Simulation summary

Q: What does r2SCAN give for L10 IrV?
A: The unit cell volume is 27.30 Å³, the number of formula units Z is 1 and the volume per atom is 13.65 Å³.

Task: estimate the PBEsol result for KInGe [P-6m2].
Answer: unit cell volume (Z = 1) 95.99 Å³

Task: estimate the r2SCAN result for NiSiSe [P213, #198].
Answer: unit cell volume (12 atoms) 184.7 Å³

Task: estimate the r2SCAN result for MgLa3Al [Cmcm].
Answer: unit cell volume 612.7 Å³ and number of atoms in the cell 20

Q: What does rSCAN give for Ga4SbAs3 [P-43m, #215]?
A: The unit cell volume is 194.4 Å³ and the number of formula units Z is 1.

Q: What does r2SCAN give for Sn2CuBa [Cmcm, #63]?
A: The unit cell volume (16 atoms) is 440.8 Å³.

Q: What does rigid-ion Morse (force field) give for SnGeO4 [I41md, #109]?
A: The unit cell volume is 256.5 Å³ and the number of formula units Z is 4.

Task: estimate the PBEsol result for Ba3In2O6 [I4/mmm].
Answer: unit cell volume 377.6 Å³ and number of atoms in the cell 22